Cu2ZnGeTe2S2 (C2)
functional: HSE06 hybrid DFT
κph(300 K) along a from HSE06 Boltzmann transport calculations: 5.29 W/mK
lattice thermal conductivity along the b axis at 300 K from the Boltzmann transport equation with HSE06: 5.47 W/mK
c-axis lattice thermal conductivity at 300 K from the Boltzmann transport equation with HSE06: 5.49 W/mK
phonon mean-free-path at a normalised accumulated thermal conductivity of 0.5 at 300 K (Peierls–Boltzmann equation, HSE06): 104.3 nm
orientation-averaged phonon thermal conductivity at 300 K excluding phonon-isotope scattering (BTE with the HSE06 hybrid functional): 5.42 W/mK
4ph share of the total scattering rate of heat-carrying phonons at 300 K (HSE06 phonon BTE): 11.7 %

Mg3HgTe4 (P-43m)
functional: HSE06 hybrid DFT
κph(300 K) along a from HSE06 Boltzmann transport calculations: 3.01 W/mK
lattice thermal conductivity along the b axis at 300 K from the Boltzmann transport equation with HSE06: 3.01 W/mK
c-axis lattice thermal conductivity at 300 K from the Boltzmann transport equation with HSE06: 3.01 W/mK
phonon mean-free-path at a normalised accumulated thermal conductivity of 0.5 at 300 K (Peierls–Boltzmann equation, HSE06): 50.2 nm
orientation-averaged phonon thermal conductivity at 300 K excluding phonon-isotope scattering (BTE with the HSE06 hybrid functional): 3.07 W/mK
4ph share of the total scattering rate of heat-carrying phonons at 300 K (HSE06 phonon BTE): 22.9 %

FeSrN2 (P-1, No. 2)
functional: HSE06 hybrid DFT
remark: without scattering by spins
κph(300 K) along a from HSE06 Boltzmann transport calculations: 2.47 W/mK
lattice thermal conductivity along the b axis at 300 K from the Boltzmann transport equation with HSE06: 2.76 W/mK
c-axis lattice thermal conductivity at 300 K from the Boltzmann transport equation with HSE06: 3.12 W/mK
orientation-averaged phonon thermal conductivity at 300 K excluding phonon-isotope scattering (BTE with the HSE06 hybrid functional): 2.73 W/mK
κL along the highest-κL direction (BTE, HSE06, 300 K): 3.19 W/mK